Within r2SCANh, FeIrO4 (Cmmm) is found to have a magnetic moment per formula unit of 0.00 μB. Within r2SCAN+rVV10, TiNb2S6 (P6_3/mcm) (remark: the magnetic order is undecided) is found to have a total spin moment of 0.00 μB per formula unit. Within RPBE, Co2AlNi (P-6m2) (remark: another spin order may be lower) is found to have a total magnetic moment of 3.52 μB per formula unit. SrReTeO6 (P312) was studied in r2SCAN (remark: another spin order may be lower), where its magnetic moment per formula unit equals 1.00 μB. NdIrGe (Pnma) was studied in r2SCAN (remark: 4f moments left out), where its magnetic moment equals 0.00 μB/formula unit. Within r2SCAN, La2MnNi4Ge3 (P-4m2) is found to have a magnetic moment of 0.00 μB per formula unit. α-La3Al11 was studied in r2SCAN+rVV10, where its net moment equals 0.00 μB/formula unit. Within r2SCAN+rVV10, TlPb2BiSe4 (P4/mmm) is found to have a net magnetic moment of 0.00 μB per formula unit. TiGeTe4 (Cmc2_1) was studied in rev-vdW-DF2, where its total magnetic moment equals 0.00 μB/formula unit. Within PBEsol, Co4Ni3 (P6_3/m) is found to have a magnetic moment per formula unit of 8.46 μB. Within r2SCAN+rVV10, Rb4Zr6BCl18 (C2/m) is found to have a magnetic moment per formula unit of 1.00 μB. Within PBEsol, Rb2RhF6 (P-3m1) (remark: other calculations of this phase find no net moment) is found to have a magnetic moment of 1.00 μB/formula unit. Ru3IrCo3 (R3m) was studied in PBEsol (remark: another spin order may be lower), where its total spin moment per formula unit equals 3.82 μB. zirconium diiodide (P6_3/mmc) was studied in HSE06+D3, where its magnetic moment equals 0.00 μB/formula unit. Tl4BaV2O8 (P4_2/mnm) was studied in r2SCAN, where its net moment equals 0.00 μB/formula unit. CoOs3 (I4/mmm) was studied in r2SCAN (remark: the magnetic order is undecided), where its total magnetic moment per formula unit equals 0.00 μB. Within r2SCAN, beta-magnesium diphosphate (C2/m) is found to have a total spin moment of 0.00 μB/formula unit. CuMn(TeO3)2 (P2_1/c) was studied in r2SCAN, where its total spin moment equals 0.00 μB/formula unit. Li2MgHfNb2W3O18 (P3) was studied in r2SCAN, where its total magnetic moment equals 0.00 μB/formula unit. Within PBE, TiTaP (Pnma) is found to have a magnetic moment of 0.00 μB/formula unit. MgBeS2 (Pna2_1) was studied in r2SCANh, where its net magnetic moment equals 0.00 μB per formula unit. Ca2Rh3 (Immm) was studied in r2SCAN, where its total spin moment equals 0.00 μB per formula unit. NaBP2O7 (P-1) was studied in r2SCAN+rVV10, where its net moment per formula unit equals 0.00 μB. Within r2SCAN, CrNb15O13 (P4/nmm) is found to have a total spin moment per formula unit of 0.00 μB.